At the DFT-r2SCAN level, Y2Co2Ga (space group Cmmm) shows a N(E_F) of 0.42 per eV per atom. At the DFT-r2SCAN level, Ni5CuGa6 (space group Cmmm) shows a N(E_F) of 0.34 per eV per atom. According to DFT-r2SCAN, TiOsP (space group P-62m) has a N(E_F) of 0.80 per eV per atom. According to DFT-r2SCAN, CaAlSn (space group P63/mmc) has a N(E_F) of 0.11 per eV per atom. According to DFT-r2SCAN, Cs3Pb4F12 (space group Im-3m) has a N(E_F) of 0.15 per eV per atom. According to r2SCAN+rVV10, Ag2BiGeTe4 (space group I-42m) has a N(E_F) of 0.30 per eV per atom. At the DFT-r2SCAN level, Ti12Al3Si (space group Pmmm) shows a N(E_F) of 1.02 per eV per atom. At the DFT-r2SCAN level, Lu3PtAl3Si2 (space group P-62m) shows a N(E_F) of 0.35 per eV per atom.